Simulation summary

## Rb2Pm2PaSe6 [C2/m]
r2SCAN+rVV10 shifted to the HSE06 gap results
remark: 4f levels left out
calculated onset above band gap: 0.05 eV
onset of direct absorption at 10 per μm: 4.27 eV
direct absorption at 589 nm: 1.1 per μm
efficiency of an ideal solar cell 0.5 μm thick by direct absorption: 15.4 %

## Mg3MoH6 [R-3, #148]
r2SCAN shifted to the HSE06 gap results
calculated onset above band gap: 0.15 eV
onset of direct absorption at 10 per μm: 1.96 eV
efficiency of an ideal solar cell 0.5 μm thick by direct absorption: 22.1 %

## Na2BiPuS4 [P2/m]
r2SCAN shifted to the HSE06 gap results
calculated onset above band gap: 0.55 eV
onset of direct absorption at 10 per μm: 3.82 eV
direct absorption at 589 nm: 0.00 per μm
efficiency of an ideal solar cell 0.5 μm thick by direct absorption: 7.3 %

## Cs2LiMnS4 [Fddd, #70]
r2SCAN+rVV10 shifted to the HSE06 gap results
calculated onset above band gap: 0.03 eV
onset of direct absorption at 10 per μm: 2.00 eV
direct absorption at 589 nm: 12 per μm
efficiency of an ideal solar cell 0.5 μm thick by direct absorption: 24.0 %

## PtTeSe4 [C2/m, #12]
r2SCAN+rVV10 shifted to the HSE06 gap results
calculated onset above band gap: 0.27 eV
onset of direct absorption at 10 per μm: 1.10 eV
direct absorption at 589 nm: 43 per μm
efficiency of an ideal solar cell 0.5 μm thick by direct absorption: 9.8 %

## CuMgMn4O8 [P1]
r2SCAN+U shifted to the HSE06 gap results
calculated onset above band gap: 0.43 eV
onset of direct absorption at 10 per μm: 2.88 eV
direct absorption at 589 nm: 0.86 per μm
efficiency of an ideal solar cell 0.5 μm thick by direct absorption: 15.0 %

## Bi2SeSI2 [Pm, #6]
r2SCAN+rVV10 shifted to the HSE06 gap results
calculated onset above band gap: 0.38 eV
onset of direct absorption at 10 per μm: 2.79 eV
direct absorption at 589 nm: 0.00 per μm
efficiency of an ideal solar cell 0.5 μm thick by direct absorption: 12.9 %